Computed values

r²SCAN gives C49 HfSi2 (space group Cmcm) a unit-cell volume (12 atoms) of 194.3 Å³. HSE06+D3 gives NiHfS₂Br₂ (space group R3̄m) a unit-cell volume (hexagonal axes) of 401.6 Å³ and a number of atoms in the cell of 18. r²SCAN gives rock salt lead(II) selenide a unit-cell volume (8 atoms) of 235.8 Å³. r2SCAN+rVV10 gives NASICON-type KZr₂(AsO₄)₃ a unit-cell volume (hexagonal axes) of 1757 Å³ and a number of atoms in the cell of 108. PBEsol predicts that Co₂NiGaGe₂ (space group Cmmm) has a unit-cell volume of 161.9 Å³ and a number of formula units Z of 2. PBEsol predicts that As3AlN4 (space group R3m) has a unit-cell volume (hexagonal axes, 24 atoms) of 374.7 Å³. SevenNet-0 (machine-learned potential) predicts that Ag₂CdGeS₃Se (space group Cm) has a unit-cell volume of 394.2 Å³ and a number of formula units Z of 2. LAK gives CsCl-type MgSc a unit-cell volume (Z = 1) of 47.25 Å³ and a volume per atom of 23.63 Å³. r2SCAN+D3(BJ) gives AuNO₂F₆ (space group P2/m) (remark: doubtful) a unit-cell volume of 129.2 Å³, a number of formula units Z of 1 and a volume per atom of 12.92 Å³. PET-OMat-S (machine-learned potential) gives ZrSi (zirconium monosilicide) (space group Cmmm) a unit-cell volume (4 atoms) of 72.78 Å³ and a volume per atom of 18.20 Å³. SG4 gives ReOs (space group Pmma) a unit-cell volume (Z = 2) of 56.73 Å³ and a volume per atom of 14.18 Å³. PBEsol predicts that CsKPb₂O₃ (space group C2) has a unit-cell volume of 675.6 Å³ and a number of formula units Z of 4.